Simulation summary

Ti4Sc2O11 in C2/m; LDA+U; calculated E_gap: 2.84 eV
CdIrLa in Cmcm; r2SCAN; optical reflectivity R at 450 nm: 55 %; optical reflectivity R at 550 nm: 52 %; optical reflectivity R at 633 nm: 54 %; optical reflectivity R at 650 nm: 54 %
FeMn2Sr3O9 in P-3m1; r²SCAN+U; calculated E_gap: 0.00 eV
In2AuPt(10-11) in P-3m1, half a layer of Pt termination above In; r2SCAN; outward displacement of the outermost Pt atoms relative to the slab centre: -0.27 Å
C6H3B3F9K3 in P-1; r²SCAN+rVV10 shifted to the HSE06 gap; long-wavelength index of refraction: 1.54; high-frequency dielectric constant ε∞: 2.37; RI at 589 nm: 1.56; birefringence Δn at long wavelengths: 0.160; optical anisotropy Δn (589 nm): 0.180; νd: 35
I41/a CaMoO4(112) on P63mc MgTe(10-10); r²SCAN+rVV10; W_sep: 0.843 J m⁻²; shortest nearest-neighbour distance across the interface: 1.95 Å; interfacial dipole: -1.10 eV
amorphous Ta0.57Zr0.43O2.29; r²SCAN+rVV10 (remark: a learned potential made the glass; this method failed its lab check; its conductivities tend to be low); Allen-Feldman thermal conductivity at 100 K: 0.415 W/m·K; Allen-Feldman thermal conductivity at 150 K: 0.574 W/m·K; Allen-Feldman thermal conductivity at 200 K: 0.689 W/m·K; Allen-Feldman thermal conductivity at 250 K: 0.773 W/m·K; Allen-Feldman thermal conductivity at 400 K: 0.913 W/m·K; Allen-Feldman thermal conductivity at 500 K: 0.958 W/m·K
cation-ordered wurtzite WZn3N4, tungsten-on-zinc antisite defect, on the 4b lattice site at 0.25, 0.33, 0.5; HSE06; (4+/3+) thermodynamic transition level above the valence band edge: 0.98 eV; (4+/3+) thermodynamic transition level below the conduction band edge: 2.86 eV; (3+/2+) thermodynamic transition level above the valence band edge: 1.56 eV; (3+/2+) thermodynamic transition level below the conduction band edge: 2.28 eV; (2+/+) thermodynamic transition level above the valence band edge: 2.26 eV; (2+/+) thermodynamic transition level below the conduction band edge: 1.59 eV
RhCo8Se8 in Fm-3m; r2SCAN; logarithmic volume derivative of the magnetic moment: 3.75; bulk modulus of elasticity: 72.0 GPa
InMgCa2 in Cmcm; r2SCAN; compression modulus: 33 GPa
crystalline HfTiN2 on amorphous HfSiO4 with 4.5 O/nm² between them; r²SCAN with HSE06 band edges (remark: a learned potential made the glass; doubtful); Schottky barrier to the valence band: 3.915 eV
Nb5Se2 in I4/mmm; r²SCAN+D4; interlayer sliding barrier: 6.36 meV Å⁻²; interlayer sliding barrier (at the harder gap if there are two): 6.36 meV Å⁻²
zinc-blende mercury selenide in F-43m, -1.5% strain along [111], no Poisson relaxation; r²SCAN+rVV10; calculated E_gap: 0.00 eV; vs measured: unstrained HgSe (F-43m): band gap 0.0 eV (zero-gap material)
GaY3C(110) in Pm-3m; r²SCAN+rVV10; E_vac − EF: 2.40 eV
Li8N2Se in I41md; r2SCAN; Li phonon band center: 394 cm-1; N phonon band center: 409 cm-1; Se phonon band center: 99 cm-1
RaB2O4 in Pbcn; r2SCAN; shortest B–O bond length: 1.33 Å; shortest Ra–O bond length: 2.77 Å
SnAg2BaS3Se in P1, substitutional phosphorus impurity at the selenium site, 1 in every 4 substituted; PBEsol; calculated energy of the lowest unoccupied state relative to the highest occupied state: 0.000 eV; calculated widest DOS gap near the Fermi level EF: 0.384 eV
3C-SiC in F-43m, C on Si's site next to a vacancy of Si; HSE06 (remark: C_Si–v_Si can rearrange into a lower defect); (0/−) thermodynamic transition level above the valence band edge: 1.51 eV; (0/−) thermodynamic transition level below the conduction band edge: 0.72 eV
TiAl2Br8 in C2/c; r²SCAN+U+rVV10; average Bader volume of Al: 5.4 Å3; average Bader volume of Ti: 12.9 Å3; average Bader volume of Br: 38.9 Å3
InAlN2 in Pmc21; r2SCAN; thermal-expansion term (dE_g/dT)_TE at 300 K: -0.04 meV/K; lattice expansion contribution to the zero-point renormalization of the band gap: -32 meV; ΔEg(300 K) from thermal expansion (incl. zero-point): -35 meV
Ir3Rh5Co2 in C2/m; r2SCAN; Vzz(Co): -2.64 ×10²¹ V/m²; EFG asymmetry parameter η at the Co site: 0.27; absolute value of eQV_zz/h at the cobalt nucleus: 26.8 MHz; position of the highest-frequency peak in the cobalt NQR spectrum: 5.70 MHz
CoFeMn2 in F-43m; r2SCAN; Mn 3d partial density of states at the Fermi level per eV per Mn atom: 0.72; Fe 3d partial density of states at the Fermi level per eV per Fe atom: 1.12; Co 3d partial density of states at the Fermi level per eV per Co atom: 0.27
TiBaOF4 in Pbcm, 300 K; r2SCAN; phonon thermal conductivity: 1.7 W/m·K; phonon thermal conductivity of the isotopically pure crystal: 1.8 W/m·K; κph with boundary scattering for 100 nm grains: 1.6 W/m·K; phonon thermal diffusivity Dph: 0.71 mm²/s; CV per unit volume: 2.46 MJ/(m³ K); specific-heat-weighted anharmonic phonon linewidth in percent of frequency: 4.6
Bi2Al4O9 in Pbam, Bi vacancy; HSE06 (remark: further charges may be stable); (+/2−) thermodynamic transition level above the valence band edge: 1.35 eV; (+/2−) thermodynamic transition level below the conduction band edge: 2.75 eV; (2−/3−) thermodynamic transition level above the valence band edge: 1.53 eV; (2−/3−) thermodynamic transition level below the conduction band edge: 2.57 eV